Sr2TiRuO6 (Fm-3m)
functional: PBEsol
Poisson's ratio νH in the Hill approximation: 0.274
longitudinal wave velocity of the polycrystalline aggregate: 7.419 km/s
speed of sound (shear waves, polycrystal): 4.139 km/s
Debye temperature from elastic constants: 602.3 K

LiRb2PF6 (Fm-3m)
functional: PBEsol
Poisson's ratio νH in the Hill approximation: 0.301
longitudinal wave velocity of the polycrystalline aggregate: 4.336 km/s
speed of sound (shear waves, polycrystal): 2.312 km/s
Debye temperature from elastic constants: 318.6 K